With DFT-PBEsol, we obtain for NaAg3HfS4 (Imm2) a hole mass (harmonic mean over directions) of 0.805 m_e and an energy relative to the P-43m order of 55.60 meV/atom.
Calculations on a Zr2CrN3(001) slab (Immm) (9.3 Å film) with DFT-HSE06 yield a calculated band gap of 0.00 eV.
With M06-SX, we obtain for In6P3NSb2 (P3m1) a calculated band gap of 0.00 eV.
Calculations on Ca5Pd2Ag (I4/mcm) with DFT-r2SCAN yield a field gradient Vzz (Pd) of -6.53 ×10²¹ V/m², a field gradient's asymmetry (Pd) of 0.20, a quadrupole coupling size (Pd) of 104 MHz, a highest NQR line (Pd) of 31.0 MHz, a field gradient Vzz (Ag) of -4.25 ×10²¹ V/m² and a field gradient's asymmetry (Ag) of 0.00.
Calculations on Sr2Pd3AgAl4 (P-4m2) with DFT-r2SCAN yield a shear modulus of 20.7 GPa, a Young's modulus of 57.3 GPa, a Poisson ratio of 0.38, a density of 5.75 g/cm³, a hydrostatic bulk modulus of 81.1 GPa and a universal anisotropy index of 1.4.
With r2SCAN+rVV10, we obtain for a ZnGa2GeN4(010) slab (Pmn2_1) a surface energy of 2.04 J/m².
Calculations on Er2WO6 (P2/c) with DFT-r2SCAN yield a mean Bader basin volume (Er) of 12.2 Å³, a mean Bader basin volume (W) of 8.9 Å³ and a mean Bader basin volume (O) of 12.6 Å³.
With DFT-HSE06, we obtain for SrEuAu2P2 (P-3m1) a calculated band gap of 0.00 eV.